Computed values

orthorhombic Y₃Ge₂Se (No. 71) was studied in DFT (r2SCAN), where its principal EFG component Vzz at the Ge site equals 3.59 ×10²¹ V/m², its electric field gradient asymmetry η at the germanium nucleus equals 0.56, its modulus of the germanium nuclear quadrupole coupling e²Qq/h equals 17.0 MHz, its highest nuclear quadrupole resonance frequency of germanium equals 2.76 MHz, its principal EFG component Vzz at the Se site equals -1.50 ×10²¹ V/m² and its electric field gradient asymmetry η at the selenium nucleus equals 0.07.
trigonal W₂MoSe₄S₂ (No. 156) was studied in r²SCAN+rVV10, where its principal EFG component Vzz at the Mo site equals -6.24 ×10²¹ V/m², its electric field gradient asymmetry η at the molybdenum nucleus equals 0.00, its modulus of the molybdenum nuclear quadrupole coupling e²Qq/h equals 3.32 MHz and its highest nuclear quadrupole resonance frequency of molybdenum equals 0.996 MHz.
tetragonal copper(I) azide (No. 141) was studied in r²SCAN+rVV10, where its principal EFG component Vzz at the Cu site equals -7.44 ×10²¹ V/m², its electric field gradient asymmetry η at the copper nucleus equals 0.69, its modulus of the copper nuclear quadrupole coupling e²Qq/h equals 39.6 MHz and its highest nuclear quadrupole resonance frequency of copper equals 21.3 MHz.
Within r²SCAN+rVV10, C16H32CoN2O16P4 (P-1) is found to have a principal EFG component Vzz at the N site of 2.58 ×10²¹ V/m², an electric field gradient asymmetry η at the nitrogen nucleus of 0.03, a modulus of the nitrogen nuclear quadrupole coupling e²Qq/h of 1.27 MHz, a highest nuclear quadrupole resonance frequency of nitrogen of 0.963 MHz, a principal EFG component Vzz at the Co site of 10.2 ×10²¹ V/m² and an electric field gradient asymmetry η at the cobalt nucleus of 0.51.
Within r²SCAN+U, monoclinic Tl₂Mn₃O₈ (No. 12) is found to have a principal EFG component Vzz at the Tl site of -16.0 ×10²¹ V/m² and an electric field gradient asymmetry η at the thallium nucleus of 0.46.
Within DFT (r2SCAN), monoclinic TaNiIr (No. 12) is found to have a principal EFG component Vzz at the Ta site of -4.78 ×10²¹ V/m², an electric field gradient asymmetry η at the tantalum nucleus of 0.14, a modulus of the tantalum nuclear quadrupole coupling e²Qq/h of 366 MHz and a highest nuclear quadrupole resonance frequency of tantalum of 78.3 MHz.
Within DFT (r2SCAN), monoclinic Ga(SO₄)F (No. 15) is found to have a principal EFG component Vzz at the Ga site of 2.09 ×10²¹ V/m², an electric field gradient asymmetry η at the gallium nucleus of 0.34, a modulus of the gallium nuclear quadrupole coupling e²Qq/h of 8.65 MHz, a highest nuclear quadrupole resonance frequency of gallium of 4.41 MHz, a principal EFG component Vzz at the S site of -1.16 ×10²¹ V/m² and an electric field gradient asymmetry η at the sulfur nucleus of 0.80.
tetragonal CdH₂I₂ (No. 140) was studied in r²SCAN+rVV10, where its principal EFG component Vzz at the Cd site equals -3.43 ×10²¹ V/m², its electric field gradient asymmetry η at the cadmium nucleus equals 0.00, its principal EFG component Vzz at the H site equals 3.23 ×10²¹ V/m², its electric field gradient asymmetry η at the hydrogen nucleus equals 0.00, its modulus of the hydrogen nuclear quadrupole coupling e²Qq/h equals 0.223 MHz and its highest nuclear quadrupole resonance frequency of hydrogen equals 0.167 MHz.
orthorhombic Rb₅Te₂Br₂ (No. 64) was studied in r²SCAN+rVV10, where its principal EFG component Vzz at the Te site equals 40.0 ×10²¹ V/m², its electric field gradient asymmetry η at the tellurium nucleus equals 0.13, its principal EFG component Vzz at the Br site equals -1.34 ×10²¹ V/m², its electric field gradient asymmetry η at the bromine nucleus equals 0.69, its modulus of the bromine nuclear quadrupole coupling e²Qq/h equals 10.0 MHz and its highest nuclear quadrupole resonance frequency of bromine equals 5.39 MHz.
HgInSBr (P3m1) was studied in r²SCAN+rVV10, where its principal EFG component Vzz at the In site equals -10.2 ×10²¹ V/m², its electric field gradient asymmetry η at the indium nucleus equals 0.00, its modulus of the indium nuclear quadrupole coupling e²Qq/h equals 190 MHz, its highest nuclear quadrupole resonance frequency of indium equals 31.7 MHz, its principal EFG component Vzz at the S site equals -5.46 ×10²¹ V/m² and its electric field gradient asymmetry η at the sulfur nucleus equals 0.00.
Within DFT (r2SCAN), tetragonal TaNb₄C₄ (No. 87) is found to have a principal EFG component Vzz at the Ta site of 37.8 ×10²¹ V/m², an electric field gradient asymmetry η at the tantalum nucleus of 0.00, a modulus of the tantalum nuclear quadrupole coupling e²Qq/h of 2900 MHz, a highest nuclear quadrupole resonance frequency of tantalum of 621 MHz, a principal EFG component Vzz at the Nb site of -3.59 ×10²¹ V/m² and an electric field gradient asymmetry η at the niobium nucleus of 0.64.
Within DFT (r2SCAN), SiO2 (C2221) is found to have a principal EFG component Vzz at the Si site of 0.34 ×10²¹ V/m² and an electric field gradient asymmetry η at the silicon nucleus of 0.39.
orthorhombic Cs₂CoVSe₄ (No. 70) was studied in r²SCAN+rVV10, where its principal EFG component Vzz at the Se site equals 4.25 ×10²¹ V/m² and its electric field gradient asymmetry η at the selenium nucleus equals 0.26.
Within DFT (r2SCAN), orthorhombic BaCdScF₇ (No. 63) is found to have a principal EFG component Vzz at the Ba site of -6.94 ×10²¹ V/m², an electric field gradient asymmetry η at the barium nucleus of 0.17, a modulus of the barium nuclear quadrupole coupling e²Qq/h of 39.6 MHz, a highest nuclear quadrupole resonance frequency of barium of 19.9 MHz, a principal EFG component Vzz at the Cd site of 4.19 ×10²¹ V/m² and an electric field gradient asymmetry η at the cadmium nucleus of 0.59.
Within DFT (r2SCAN), Ni6PdPt12 (R-3) is found to have a principal EFG component Vzz at the Ni site of -3.00 ×10²¹ V/m², a modulus of the nickel nuclear quadrupole coupling e²Qq/h of 11.7 MHz, a highest nuclear quadrupole resonance frequency of nickel of 6.04 MHz, a principal EFG component Vzz at the Pd site of -1.10 ×10²¹ V/m² and an electric field gradient asymmetry η at the palladium nucleus of 0.00.
Within r²SCAN+U, rhombohedral Pu₇SeBr₁₂ (No. 148) is found to have a principal EFG component Vzz at the Se site of -0.31 ×10²¹ V/m² and an electric field gradient asymmetry η at the selenium nucleus of 0.00.
Within DFT (r2SCAN), orthorhombic HfRhPdPt (No. 47) is found to have a principal EFG component Vzz at the Rh site of -4.83 ×10²¹ V/m² and an electric field gradient asymmetry η at the rhodium nucleus of 0.12.
Within DFT (r2SCAN), AcPtSn2 (Cmcm) is found to have a principal EFG component Vzz at the Ac site of 11.8 ×10²¹ V/m² and an electric field gradient asymmetry η at the actinium nucleus of 0.42.
cubic Lu₄Rh₇Ge₆ (No. 229) was studied in DFT (r2SCAN), where its principal EFG component Vzz at the Lu site equals 30.1 ×10²¹ V/m², its electric field gradient asymmetry η at the lutetium nucleus equals 0.00, its modulus of the lutetium nuclear quadrupole coupling e²Qq/h equals 2544 MHz, its highest nuclear quadrupole resonance frequency of lutetium equals 545 MHz, its principal EFG component Vzz at the Ge site equals 2.16 ×10²¹ V/m² and its electric field gradient asymmetry η at the germanium nucleus equals 0.00.
LiTlPtF6 (P-31c) was studied in DFT (r2SCAN), where its principal EFG component Vzz at the Li site equals 0.00 ×10²¹ V/m², its principal EFG component Vzz at the Tl site equals -10.3 ×10²¹ V/m², its electric field gradient asymmetry η at the thallium nucleus equals 0.00, its principal EFG component Vzz at the F site equals 20.9 ×10²¹ V/m² and its electric field gradient asymmetry η at the fluorine nucleus equals 0.16.
Within DFT (r2SCAN), hexagonal CaAg₃In₂ (No. 194) is found to have a principal EFG component Vzz at the Ca site of -0.19 ×10²¹ V/m², an electric field gradient asymmetry η at the calcium nucleus of 0.00, a modulus of the calcium nuclear quadrupole coupling e²Qq/h of 0.183 MHz, a highest nuclear quadrupole resonance frequency of calcium of 0.039 MHz, a principal EFG component Vzz at the In site of 9.24 ×10²¹ V/m² and an electric field gradient asymmetry η at the indium nucleus of 0.00.
Cs2Au2Tl (C2/c) was studied in DFT (r2SCAN), where its principal EFG component Vzz at the Cs site equals -9.14 ×10²¹ V/m², its electric field gradient asymmetry η at the cesium nucleus equals 0.93, its modulus of the cesium nuclear quadrupole coupling e²Qq/h equals 0.758 MHz, its highest nuclear quadrupole resonance frequency of cesium equals 0.147 MHz, its principal EFG component Vzz at the Tl site equals 8.72 ×10²¹ V/m² and its electric field gradient asymmetry η at the thallium nucleus equals 0.75.
Within DFT (r2SCAN), K2Na2IO6 (C2/m) is found to have a principal EFG component Vzz at the K site of -3.72 ×10²¹ V/m², an electric field gradient asymmetry η at the potassium nucleus of 0.89, a modulus of the potassium nuclear quadrupole coupling e²Qq/h of 5.43 MHz, a highest nuclear quadrupole resonance frequency of potassium of 3.05 MHz, a principal EFG component Vzz at the Na site of 1.47 ×10²¹ V/m² and an electric field gradient asymmetry η at the sodium nucleus of 0.16.
Within DFT (r2SCAN), tetragonal V₃WMn₂ (No. 123) is found to have a principal EFG component Vzz at the W site of 16.0 ×10²¹ V/m², an electric field gradient asymmetry η at the tungsten nucleus of 0.00, a principal EFG component Vzz at the Mn site of -1.56 ×10²¹ V/m², an electric field gradient asymmetry η at the manganese nucleus of 0.00, a modulus of the manganese nuclear quadrupole coupling e²Qq/h of 12.4 MHz and a highest nuclear quadrupole resonance frequency of manganese of 3.73 MHz.